Calculated properties

cubic Cs₃P₆N₁₁ (P4₁32, cubic)
functional: r2SCAN + spin-orbit coupling
SOC-induced valence-band spin splitting: 0.00 meV
CB spin splitting: 0.00 meV
spin-splitting parameter α of the conduction band: 0.05 eV Å

Cu2GaBTe4 (I-4), +1% uniaxial strain along [100], other dimensions held
functional: B3PW91
calculated Eg (direct): 2.045 eV

rhombohedral Li₇NbO₆ (R3, rhombohedral), Cl-on-O substitution, site 9b at 0.05 0.35 0.93
functional: r2SCAN with HSE06 band edges
remark: further charges may be stable; The perfect crystal gains by a distortion that a defect or a carrier set off in another calculation, so it is probably unstable at 0 K, and these numbers are for the undistorted form
full width at half maximum of the emission band at room temperature for hole capture at charge 0: 0.72 eV

triclinic HgP₁₅ (P1̄, triclinic)
functional: r2SCAN+rVV10
volume: 20.9 A^3/atom

P-3m1 SrZn2P2(10-11) on I4/mmm Ba2SnO4(001)
functional: r2SCAN+rVV10
work of separation W_sep: 0.88 J m⁻²
minimum distance across the interface d_min: 2.12 Å
interface dipole barrier: 2.47 eV

rhombohedral Eu₂TeBr₂ (R3̄m, rhombohedral)
functional: r2SCAN+rVV10
Vzz(Br): -3.32 ×10²¹ V/m²
(Vxx − Vyy)/Vzz at the Br site: 0.00
unsigned quadrupole coupling constant (QCC) of Br: 24.8 MHz
maximum bromine nuclear quadrupole resonance (NQR) frequency: 12.4 MHz

tetragonal Cs₂PaOCl₅ (I4mm, tetragonal)
functional: r2SCAN+rVV10 shifted to the HSE06 gap
refractive index for 589 nm light polarised normal to the c axis: 1.72
refractive index nc at 589 nm: 1.73

cubic RaTiO₃ (Pm3̄m, cubic)
functional: r2SCAN
Vzz(Ra): 0.00 ×10²¹ V/m²
Vzz(Ti): 0.00 ×10²¹ V/m²
Vzz(O): 3.73 ×10²¹ V/m²
(Vxx − Vyy)/Vzz at the O site: 0.00
unsigned quadrupole coupling constant (QCC) of O: 2.31 MHz
maximum oxygen nuclear quadrupole resonance (NQR) frequency: 0.693 MHz